Simulation summary

r2SCAN+rVV10 gives monoclinic SnHgCu₂Te₂S₂ (C2, monoclinic) an electronic DOS at the Fermi energy of 0.003 per eV per atom. HSEsol predicts that orthorhombic Cu₂Ag₂EuNaGe₄ (C222, orthorhombic) has a net magnetization of 0.69 μB per atom. r2SCAN+rVV10 gives triclinic C₉H₁₀NO₉Sm (P1̄, triclinic) a nearest-neighbour Sm–O distance of 2.32 angstrom. r²SCAN gives Zr10Ge6C (P-31m) a phonon energy ħω below which 50% of the resistivity ρ(77 K) arises of 14 meV. r2SCAN+U gives monoclinic CuCoP₂O₈ (P2₁/m, monoclinic) a Pugh ratio (K/G) of 1.48, a longitudinal sound velocity v_L of 5.27 km/s, a sound velocity v_T (shear mode) of 3.14 km/s, an average sound speed v_avg of 3.48 km/s, a Debye temp. of 454 K and a minimum lattice thermal conductivity of 1.2 W/m-K. r2SCAN+rVV10 shifted to the HSE06 gap gives rhombohedral Ho₂GeI₂ (R3̄m, rhombohedral) an ordinary-ray index of refraction at a wavelength of 589 nm of 2.77 and a refractive index n_c at 589 nm of 3.24. r²SCAN predicts that orthorhombic TiHfN (Pmn2₁, orthorhombic) has a second-order elastic constant C11 of 425 GPa, a second-order elastic constant C12 of 133 GPa, a second-order elastic constant C13 of 78.6 GPa, a second-order elastic constant C22 of 299 GPa, a second-order elastic constant C23 of 191 GPa and a second-order elastic constant C33 of 296 GPa. PBEsol+DMFT at 600 K with a fixed double counting gives tetragonal CoThYC₂ (I4mm, tetragonal) (double counting: fixed, bands: pbesol, kelvin: 600) a proportion of states on the magnetic ions at the poorer edge of the DMFT band gap, defined as 0 if the gap is absent or set by a broad band of 0.00 %. r²SCAN gives monoclinic ZnFe₄N (C2/c, monoclinic) a size of the N NMR quadrupolar coupling C_Q of 0.659 MHz and a highest pure quadrupole resonance frequency of nitrogen of 0.575 MHz. GGA-PBEsol gives Zn7Se6Te (R3m) a heat of formation of -0.61 eV/atom. GGA-PBEsol predicts that monoclinic Ti₂CoTe₄ (C2/m, monoclinic) has a volume per atom of 21.2 Å³ per atom. r2SCAN+rVV10 predicts that monoclinic SnCs₃Te₃ (C2/c, monoclinic) has an energy above the convex hull of 0.0 meV atom⁻¹, a cohesive energy of 2.97 eV/atom, a crystallographic density D_x of 4.67 g/cm^3 and a formation energy with SOC of -1.069 eV/atom. When SnCs3Te3 (monoclinic) is measured, the density is 4.695 g/cm³ (single crystal, 223 K, calculated from lattice parameters, X-ray). r²SCAN predicts that ScZr4S8 (R-3m) has a heat of formation of -1.91 eV/atom. r2SCAN+rVV10 gives orthorhombic PtLa₅Te₂ (Pbam, orthorhombic) an average Bader volume of La of 26.8 Å3, an average Bader volume of Pt of 36.7 Å3 and an average Bader volume of Te of 39.3 Å3. r²SCAN predicts that hexagonal RhNi₄Fe (P6/mmm, hexagonal) has a plasma energy ħω_p of 4.58 eV, a v_F,rms of 3.76 ×10⁵ m/s, a product of electrical resistivity ρ and carrier mean free path λ of 11.3 ×10⁻¹⁶ Ω m², a minimum plasma energy ħω_p of 4.32 eV, a largest principal plasma frequency of 5.04 eV and a product of resistivity and electron mean free path along the most favourable axis of 10.3 ×10⁻¹⁶ Ω m². r²SCAN predicts that the (100) tetragonal Sn₂Rh₂Ac surface (P4/nmm, tetragonal) has an electron work function of 3.91 eV. r2SCAN + SOC predicts that Ta2FeAl3 (P63/mmc) has an orbital moment per Ta atom (M ∥ c) of -0.008 μB, an orbital moment per Fe atom (M ∥ c) of 0.142 μB and a μ_orb of Fe (spins ∥ a) of 0.114 μB. r²SCAN gives orthorhombic GaLa₂Ge (Amm2, orthorhombic) a number of electrons in occupied 5d states per La atom of 2.1, a mean energy of the filled lanthanum 5d states measured from the Fermi level of -1.62 eV, a number of electrons in occupied 4f states per La atom of 0.1, a mean energy of the filled lanthanum 4f states measured from the Fermi level of -1.29 eV, a number of electrons in occupied 4s states per Ga atom of 1.1 and a mean energy of the filled gallium 4s states measured from the Fermi level of -5.91 eV. LDA predicts that trigonal Cd₂BaO₃ (P3̄m1, trigonal) (remark: doubtful) has a hole effective mass m_h* harmonically averaged over directions of 0.994 m_e. r²SCAN gives tetragonal AgMg₂Ge₂ (P4/mbm, tetragonal) a Fermi-level DOS projected onto Ag 4d orbitals (per eV per Ag atom) of 0.074, a Fermi-level DOS projected onto Ge 4s orbitals (per eV per Ge atom) of 0.037 and a Fermi-level DOS projected onto Ge 4p orbitals (per eV per Ge atom) of 0.35. LDA gives monoclinic AgCo₄Nb₂Ti (C2/m, monoclinic) a net magnetization of 0.15 μB per atom. r²SCAN gives monoclinic RuNi₃Nb₈ (C2/m, monoclinic) a volume per atom of 15.8 Å³ per atom. r2SCAN+rVV10 gives a-Se-As (39 at.% As, balance Se) (remark: a learned potential made the glass) a dens. of 4.407 g/cm^3, a Young's modulus of 15.009 GPa, a mean coordination number of 2.397, a bond length averaged over all bonds of 2.425 angstrom and a formation energy per atom of -0.029 eV/atom. rSCAN predicts that tetragonal Pb₂TeS (P4/mmm, tetragonal) has a volume per atom of 30.9 Å³ per atom.